| compound | symmetry | functional | Drude plasma frequency [eV] | Fermi velocity v_F (rms) [×10⁵ m/s] | bulk resistivity × electron mean free path [×10⁻¹⁶ Ω m²] | min. plasma freq. [eV] | ω_p,max [eV] | figure of merit ρλ along the optimal transport axis [×10⁻¹⁶ Ω m²] |
|---|---|---|---|---|---|---|---|---|
| NiSn | P6/mmm | r²SCAN | 4.64 | 4.76 | 12.1 | 3.74 | 6.04 | 8.35 |